Calculated properties

[GGA-PBE] kieserite-type H₂CoSeO₅: cell volume V (Z = 4) = 401.5 Å³
[r²SCAN] hexagonal TiBaS₃ (P6₃mc, #186): cell volume V = 234.2 Å³, number of formula units Z = 2